DFT results

r2SCAN meta-GGA gives Ga5PSb4 [R3m] a ΔH<sub>f</sub> of -0.24 eV per atom.